Computed values

According to PBE, KLaIr4Ga4 (space group #123) has a conventional cell volume (Z = 1) of 196.9 Å³.

At the SevenNet-l3i5 (machine-learned potential) level, Zr4GeAlC2 (space group #187) shows a conventional cell volume of 137.4 Å³, a number of formula units Z of 1 and a volume per atom of 17.18 Å³.

At the r2SCAN level, Cu2SiTe3 (space group #44) shows a conventional cell volume of 312.3 Å³ and a number of atoms in the cell of 12.

According to r2SCAN+rVV10, CuNbO3 (space group #12) has a conventional cell volume (Z = 8) of 531.2 Å³.

According to r2SCAN, Hf2Ge (space group #140) has a conventional cell volume (12 atoms) of 230.3 Å³ and a volume per atom of 19.19 Å³.

At the r2SCAN+D3(BJ) level, BiSbS3 (space group #12) shows a conventional cell volume of 516.8 Å³ and a number of formula units Z of 4.

At the PET-OMAD-S (machine-learned potential) level, LaZnGe (space group P4/nmm) shows a conventional cell volume (6 atoms) of 136.1 Å³.

According to r2SCAN+rVV10, Cs2RbSrBr5 (space group #71) has a conventional cell volume (Z = 2) of 804.1 Å³.